At the r2SCAN level, CaCu<sub>3</sub>Ga<sub>5</sub> (space group Cmcm) shows a permittivity at 633 nm (ε1) of -9.3 and a permittivity at 633 nm (ε2) of 30.

At the r2SCAN+rVV10 level, 68SiO<sub>2</sub>–32CaO glass (mol%) (remark: a learned potential made the glass) shows an electronic dielectric constant of 2.49 and a static dielectric constant of 6.57.

At the HSE06 level, Na<sub>3</sub>Bi<sub>2</sub>PuS<sub>6</sub> (space group C2/m) shows a calculated band gap of 2.69 eV.

At the HSE06 + SOC level, free holes in calcium ferrite-type CaAl<sub>2</sub>O<sub>4</sub> shows a Seebeck coefficient at 600 K (doping 1e+18 per cm³) of 723 μV/K, a Seebeck coefficient at 600 K (doping 1e+19 per cm³) of 525 μV/K, a Seebeck coefficient at 600 K (doping 1e+20 per cm³) of 329 μV/K and a Seebeck coefficient at 600 K (doping 1e+21 per cm³) of 152 μV/K.